Al3 Fe5 Hf1 Mo1 (space group C2/m); r²SCAN; energy of formation -0.16 eV per atom
Al3 Ga1 (space group I4/mmm); r²SCAN; energy of formation 0.05 eV per atom
Ba1 Fe2 O4 (space group Cmc2₁); r²SCAN+U; energy of formation -2.17 eV per atom
Y5 Zr1 (space group Cm); r²SCAN; energy of formation 0.07 eV per atom
Sc2GaN3 (space group Pmmm); LDA (remark: doubtful: it includes the strain energy of another functional's geometry); energy of formation -1.66 eV per atom
Mo6 Nb2 Ti1 (space group P-1); r²SCAN; energy of formation -0.09 eV per atom
Cu2NiSi (space group I-4m2); r²SCAN; energy of formation -0.18 eV per atom
Li4In3RhO8 (space group R-3m); r²SCAN; energy of formation -1.79 eV per atom
Ag1 Mg1 Sc1 Se3 (space group R3m); r²SCAN; energy of formation -1.30 eV per atom
Mo1 Nb2 S6 (space group R-3); rVV10; energy of formation -1.00 eV per atom
Mg1 O6 Os1 Rh1 (space group P4₂nm); r²SCAN; energy of formation -1.49 eV per atom
Br4 Co3 F4 Ni1 (space group Cm); rVV10; energy of formation -1.17 eV per atom
C₁₅H₁₇N₃ (space group P-1); r²SCAN+rVV10; energy of formation -0.01 eV per atom
MoP (space group P-6m2); RPA@r²SCAN; energy of formation -0.67 eV per atom
Mn₀.₇₅Fe₀.₂₅CoP (space group Pnma), random alloy; r²SCAN; energy of formation -0.59 eV per atom
BaMgPdGe2 (space group I-4m2); r²SCAN; energy of formation -0.60 eV per atom
C₁₆H₈N₄O₄ (space group P-1); r²SCAN+rVV10; energy of formation -0.21 eV per atom
MgHg3S4 (space group P-43m); r²SCAN+rVV10; energy of formation -0.55 eV per atom
Ga1 Lu1 O3 (space group P6₃cm); r²SCAN; energy of formation -2.99 eV per atom
Ho1 Nb1 O6 Sr2 (space group Fm-3m); r²SCAN; energy of formation -3.35 eV per atom
Ba1 S1 Se1 (space group Cccm); r²SCAN+rVV10; energy of formation -1.58 eV per atom
Ba1 Ga4 Pt2 Rh1 (space group R-3m); r²SCAN; energy of formation -0.72 eV per atom
Al1 N3 Sc2 (space group P3m1); r²SCAN; energy of formation -1.96 eV per atom
Ga9 Pt4 Sc11 (space group Cmmm); r²SCAN; energy of formation -0.90 eV per atom